Within an independent-particle absorption spectrum (r²SCAN, shifted to HSE06's gap), LuAgF$_4$ [I4/mcm, tetragonal] (gap: HSE06, wavelength: 589, thickness: 500) is found to have a Abbe number of 66.9.